We ran r2SCAN+rVV10 on amorphous SnO2–WO3–Al2O3 (69.6 mol% SnO2, 21.7 mol% WO3, 8.7 mol% Al2O3) (remark: a learned potential made the glass; this method failed its lab check; its conductivities tend to be low) and found that its Allen–Feldman thermal conductivity κAF at 300 K is 0.683 W/mK and its thermal diffusivity a (T = 300 K) is 0.298 mm²/s.